Calculated properties

Ba2Te2S5 [No. 2] was studied in r²SCAN+rVV10, where its E_above_hull equals 82 meV per atom, its E_coh equals 3.86 eV atom⁻¹, its mass per unit volume equals 4.23 g/cm^3 and its formation energy per atom including spin-orbit coupling equals -1.094 eV atom⁻¹.
Within r²SCAN+rVV10, NpZn2RbCl8 [No. 148] is found to have an E_above_hull of 55 meV per atom, an E_coh of 3.54 eV atom⁻¹, a mass per unit volume of 3.77 g/cm^3 and a formation energy per atom including spin-orbit coupling of -1.884 eV atom⁻¹.
Na2Mg(H2P2O7)2·4H2O [No. 11] was studied in r²SCAN+rVV10, where its E_above_hull equals 13 meV per atom, its E_coh equals 4.47 eV atom⁻¹ and its mass per unit volume equals 2.22 g/cm^3.
Within DFT (r2SCAN), CaMgVO4F [C2/c] is found to have an E_above_hull of 0.0 meV per atom, an E_coh of 5.80 eV atom⁻¹ and a mass per unit volume of 3.34 g/cm^3.
C16H20INO2 [No. 2] was studied in r²SCAN+rVV10, where its E_above_hull equals 164 meV per atom, its E_coh equals 4.72 eV atom⁻¹, its mass per unit volume equals 1.67 g/cm^3 and its formation energy per atom including spin-orbit coupling equals -0.167 eV atom⁻¹.
CsCl-type thallium(I) bromide was studied in r²SCAN+rVV10, where its E_above_hull equals 0.0 meV per atom, its E_coh equals 2.87 eV atom⁻¹, its mass per unit volume equals 7.68 g/cm^3 and its formation energy per atom including spin-orbit coupling equals -0.868 eV atom⁻¹. In experiments on it, the cohesive energy is 111.5 kcal/mol, the density is 7.54 g/cm³ (single crystal, 240 K) and the formation enthalpy is -41.29 kcal/mol.
Within DFT (r2SCAN), vanadium(V) oxide (V2O5) [No. 55] is found to have an E_above_hull of 62 meV per atom, an E_coh of 5.78 eV atom⁻¹ and a mass per unit volume of 3.16 g/cm^3. When V2O5 (Pmmn) is measured, the cohesive energy is 5.56 eV per atom. When V2O5 (orthorhombic, Pmmn) is measured, the density is 3.36 g/cm³.
Co2Fe3P6TeO24 [P1] was studied in r²SCAN+U, where its E_above_hull equals 45 meV per atom, its mass per unit volume equals 3.70 g/cm^3 and its formation energy per atom including spin-orbit coupling equals -2.049 eV atom⁻¹.
Within DFT (r2SCAN), Cd2SiF8 [No. 12] is found to have an E_above_hull of 48 meV per atom, an E_coh of 4.14 eV atom⁻¹ and a mass per unit volume of 4.90 g/cm^3.
NaGaCl3 [P21/c] was studied in r²SCAN+rVV10, where its E_above_hull equals 17 meV per atom, its E_coh equals 3.26 eV atom⁻¹ and its mass per unit volume equals 2.53 g/cm^3.
Within DFT (r2SCAN), SrAl2S4 [I422] is found to have an E_above_hull of 27 meV per atom, an E_coh of 4.65 eV atom⁻¹ and a mass per unit volume of 2.71 g/cm^3.
BiCdBa2Sb [No. 36] was studied in r²SCAN+rVV10, where its E_above_hull equals 0.0 meV per atom, its E_coh equals 3.24 eV atom⁻¹, its mass per unit volume equals 6.18 g/cm^3 and its formation energy per atom including spin-orbit coupling equals -1.010 eV atom⁻¹.
Within DFT (r2SCAN), ZnCd2Rb3F9 [No. 164] is found to have an E_above_hull of 1 meV per atom, an E_coh of 3.67 eV atom⁻¹ and a mass per unit volume of 4.98 g/cm^3.
Within r²SCAN+rVV10, SnAl2Se4 [No. 66] is found to have an E_above_hull of 27 meV per atom, an E_coh of 3.94 eV atom⁻¹, a mass per unit volume of 4.56 g/cm^3 and a formation energy per atom including spin-orbit coupling of -0.821 eV atom⁻¹.
Within DFT (r2SCAN), W2UK2O10 [No. 62] is found to have an E_above_hull of 0.0 meV per atom, an E_coh of 6.08 eV atom⁻¹, a mass per unit volume of 6.08 g/cm^3 and a formation energy per atom including spin-orbit coupling of -2.649 eV atom⁻¹.
GaMnNa2S4 [No. 82] was studied in DFT (r2SCAN), where its E_above_hull equals 60 meV per atom, its E_coh equals 3.59 eV atom⁻¹ and its mass per unit volume equals 2.87 g/cm^3.
GaLiI3 [No. 11] was studied in r²SCAN+rVV10, where its E_above_hull equals 0.0 meV per atom, its E_coh equals 2.68 eV atom⁻¹, its mass per unit volume equals 4.52 g/cm^3 and its formation energy per atom including spin-orbit coupling equals -0.866 eV atom⁻¹.
NpK2Rb3O6 [No. 12] was studied in DFT (r2SCAN), where its E_above_hull equals 0.0 meV per atom, its E_coh equals 4.30 eV atom⁻¹, its mass per unit volume equals 4.82 g/cm^3 and its formation energy per atom including spin-orbit coupling equals -2.224 eV atom⁻¹.
Within DFT (r2SCAN), Mo5AlMg3NaO20 [No. 2] is found to have an E_above_hull of 0.0 meV per atom, an E_coh of 5.62 eV atom⁻¹ and a mass per unit volume of 3.75 g/cm^3.
Within DFT (r2SCAN), PtLa6N4 [No. 63] is found to have an E_above_hull of 33 meV per atom, an E_coh of 5.74 eV atom⁻¹, a mass per unit volume of 7.71 g/cm^3 and a formation energy per atom including spin-orbit coupling of -1.331 eV atom⁻¹.
AgBiFe2O8 [No. 1] was studied in r²SCAN+U, where its E_above_hull equals 156 meV per atom, its mass per unit volume equals 5.92 g/cm^3 and its formation energy per atom including spin-orbit coupling equals -0.852 eV atom⁻¹.
MnZnMg2O4 [No. 121] was studied in r²SCAN+U, where its E_above_hull equals 82 meV per atom and its mass per unit volume equals 3.96 g/cm^3.
Within r²SCAN+rVV10, K3AuTe [Cmcm] is found to have an E_above_hull of 54 meV per atom, an E_coh of 2.59 eV atom⁻¹, a mass per unit volume of 3.79 g/cm^3 and a formation energy per atom including spin-orbit coupling of -0.749 eV atom⁻¹.
ordered Rb0.5Li0.5SbCl4 [No. 2] was studied in r²SCAN+rVV10, where its E_above_hull equals 69 meV per atom, its E_coh equals 2.97 eV atom⁻¹, its mass per unit volume equals 2.96 g/cm^3 and its formation energy per atom including spin-orbit coupling equals -1.419 eV atom⁻¹.